DFT results

Formula & Space group & Functional & Result \\
\hline
GaN & P4₂/mnm & GFN1-xTB (tight binding) & volume of the unit cell (8 atoms) 108.9 Å³ \\
Nb₅Se₄ & I4/m & PET-OMat-S (machine-learned potential) & conventional cell volume 345.9 Å³; number of atoms in the cell 18 \\
Nb₆BiSb & Pm-3 & PET-MAD-S 1.6 (machine-learned potential) & cell volume (8 atoms) 150.9 Å³ \\
Cr₃Hf₄ & I4/mmm & PET-OMat-S (machine-learned potential) & unit-cell volume 245.2 Å³; number of formula units Z 2 \\
Lu₂Si₃N₄O₃ & P-42₁m & r2SCAN & cell volume 274.2 Å³; number of atoms in the cell 24 \\
rutile RuO₂ & - & WC & unit cell volume (Z = 2) 62.29 Å³ \\
BeCdSe₂ & Cm & r2SCAN & unit cell volume (16 atoms) 357.0 Å³ \\
MnIrGe & Pnma & r2SCAN & unit cell volume (Z = 4) 182.4 Å³ \\
L21 Co₂FeAl & - & r2SCAN & unit cell volume (Z = 4) 181.1 Å³ \\
SnGe₂Se₃ & C2/m & LDA & cell volume V (24 atoms) 541.4 Å³ \\
Tl₃Cd₂F₇ & I4/mmm & r2SCAN & unit cell volume (Z = 2) 435.6 Å³ \\
Ca₃Al₂Te₆ & R3 & PBEsol & unit cell volume (hexagonal axes) 1207 Å³; number of atoms in the cell 33 \\
Rh₅Ge₃ & Pbam & r2SCAN & unit cell volume (16 atoms) 226.9 Å³; volume per atom 14.18 Å³ \\
Nb₂V₄Co₃C₃ & C2/c & r2SCAN & unit cell volume (Z = 4) 550.6 Å³ \\
Cd3Zn4Se7 & R3 & Stillinger-Weber (force field) & conventional cell volume (hexagonal axes) 1040 Å³; number of formula units Z 3 \\
LiInSSe & I212121 & PBEsol & conventional cell volume (16 atoms) 384.0 Å³ \\
In₈AsPSb₆ & Imm2 & r2SCAN & cell volume 1060 Å³; number of atoms in the cell 32 \\
ZrNb₂Si & Cmcm & r2SCAN & volume of the conventional unit cell (16 atoms) 293.9 Å³ \\
Ga₂PAs & R-3m & PBEsol & unit cell volume (hexagonal axes) 210.6 Å³; number of formula units Z 3; volume per atom 17.55 Å³ \\
Ti₂NbWCo₈ & Pmm2 & PBEsol & cell volume 141.6 Å³; number of atoms in the cell 12 \\
Ni₆ZnGa₈ & R-3 & r2SCAN & unit cell volume (hexagonal axes, 45 atoms) 610.2 Å³ \\
Sc₅SbSe₄ & Immm & r2SCAN & unit cell volume (20 atoms) 428.0 Å³ \\
ZnGeO₂ & Cm & rev-vdW-DF2 & volume of the conventional unit cell (Z = 4) 213.5 Å³; volume per atom 13.34 Å³ \\
Ti2WCu & P4/mmm & PBEsol & conventional cell volume (Z = 1) 59.38 Å³ \\